## C4H12F4O2Se2Sn2 in P-1, no. 2, at 4 GPa
r2SCAN+D3(BJ) results
lowest optical-branch frequency at the BZ center (negative for an imaginary mode): 64.34 1/cm